First-principles data

InPt<sub>2</sub>S<sub>3</sub> (space group No. 164); r²SCAN; magnetic moment: 0.00 μB/formula unit
AgCu2MnS4 (space group I-42m); r²SCAN; magnetic moment: 2.0 μB/formula unit